According to r2SCAN with HSE06 band edges, O on Cl's site in Hg2P3Cl [C2/c] (in the growth that favours it most) has an energy of formation for net charge +1 with the electron chemical potential at the VBM of 0.11 eV, an energy of formation for net charge 0 with the electron chemical potential at the VBM of 1.80 eV and an energy of formation for net charge -1 with the electron chemical potential at the VBM of 2.50 eV.